Computed values

SbSiTe₃ in R3̄
functional: r2SCAN
cell volume V (hexagonal axes): 1024 Å³
number of formula units Z: 6

perovskite YTiO₃ in Pnma
functional: revPBE+D3
cell volume V: 228.2 Å³
number of formula units Z: 4
volume per atom: 11.41 Å³

Rb₂CuAgZn₂Se₄ in C2/m
functional: HISS
cell volume V (Z = 2): 549.2 Å³

KBaRuO₄ in C2/m
functional: r2SCAN
cell volume V (Z = 4): 413.8 Å³
volume per atom: 14.78 Å³

ζ′-Au₅Sn
functional: PBE
cell volume V (hexagonal axes): 340.1 Å³
number of atoms in the cell: 18
volume per atom: 18.89 Å³

NZP-type RbTi₂(PO₄)₃
functional: AM05
cell volume V (hexagonal axes, Z = 6): 1437 Å³

ScRhGaAl₄ in P4/mmm
functional: LDA
cell volume V: 112.8 Å³
number of formula units Z: 1

ScCoBC in P4/nmm
functional: PBEsol
cell volume V (Z = 2): 82.72 Å³

HgScAu in P6₃/mmc
functional: MACE-MPA-0 (machine-learned potential)
cell volume V (6 atoms): 122.7 Å³
volume per atom: 20.45 Å³

NaAl2F7 in Pmmn
functional: r²SCAN+rVV10
cell volume V (Z = 2): 234.2 Å³

BeZnTe₂ in P3m1
functional: PET-OMat-S (machine-learned potential)
cell volume V (Z = 1): 104.4 Å³

Ba₃Cu₁₁ in Immm
functional: r²SCAN+rVV10
cell volume V (Z = 2): 530.3 Å³

Zr₂TiMo₃N₆ in P312
functional: optB86b-vdW
cell volume V: 127.6 Å³
number of formula units Z: 1
volume per atom: 10.64 Å³

Ca₄Pd₄ZnHg in C2/m
functional: r2SCAN
cell volume V: 437.3 Å³
number of formula units Z: 2

Hf₆Ga₂Si in P4/mmm
functional: MACE-MPA-0 (machine-learned potential)
cell volume V (Z = 1): 191.3 Å³
volume per atom: 21.26 Å³

BaPdZnGa in Cm
functional: PET-OMAD-S (machine-learned potential)
cell volume V (8 atoms): 190.6 Å³

thiospinel CuIr₂S₄ in Fd3̄m
functional: PBE
cell volume V: 979.4 Å³
number of formula units Z: 8

Sb₂Te₃ in R3̄m
functional: PBE+D2
cell volume V (hexagonal axes, 15 atoms): 481.5 Å³

FrAu₃S₂ in C2/m
functional: PET-MAD-S 1.6 (machine-learned potential)
remark: doubtful: it relaxed to a cell whose proportions differ from the given one's by over 8%
cell volume V: 371.5 Å³
number of formula units Z: 2

Y₃Bi₂P in P3̄m1
functional: r²SCAN+rVV10
cell volume V (Z = 1): 168.1 Å³

Rb₂Te₂ in Pbam
functional: r²SCAN+rVV10
cell volume V (32 atoms): 1246 Å³

FeSe in P6₃/mmc
functional: PBEsol
cell volume V: 59.22 Å³
number of atoms in the cell: 4

NaB₃O₅ in P2₁/c
functional: LDA
cell volume V (Z = 12): 1146 Å³

CuIr2O6 in C2/m
functional: r²SCAN+U+rVV10
cell volume V (18 atoms): 194.6 Å³